compound & symmetry & functional & result \\
\hline
Zn2MnTe3 & P3m1 & r2SCAN+rVV10 & unit-cell volume (Z = 1) 174.1 Å³ \\
tetragonal RuNiAl2 & P4/mmm, no. 123 & PBEsol & unit-cell volume 50.12 Å³; number of formula units Z 1 \\
C3Si5 & I-42m & HISS & unit-cell volume (16 atoms) 195.1 Å³ \\
orthorhombic LiTl2Br3 & Pnma, no. 62 & r2SCAN+rVV10 & unit-cell volume 732.0 Å³; number of formula units Z 4; volume per atom 30.50 Å³ \\
monoclinic Ag10InSn & C2/m, no. 12 & HSE06 & unit-cell volume 443.9 Å³; number of formula units Z 2 \\
monoclinic LaYTi2S6 & P21/m, no. 11 & r2SCAN & unit-cell volume 417.4 Å³; number of formula units Z 2; volume per atom 20.87 Å³ \\
orthorhombic aluminium oxyhydroxide (AlO(OH)) & Pmn21, no. 31 & HSE06 & unit-cell volume 56.40 Å³; number of atoms in the cell 8 \\
monoclinic Ba2Sr2AsSbCl2 & P2/m, no. 10 & PBEsol & unit-cell volume (8 atoms) 277.0 Å³; volume per atom 34.63 Å³ \\